Calculated properties

[SevenNet-0 (machine-learned potential)] TaCu (space group R-3m, rhombohedral): unit cell volume (hexagonal axes) = 94.67 Å³, number of formula units Z = 3
[r²SCAN] ScPtAs (space group F-43m, cubic): volume of the unit cell (Z = 4) = 230.5 Å³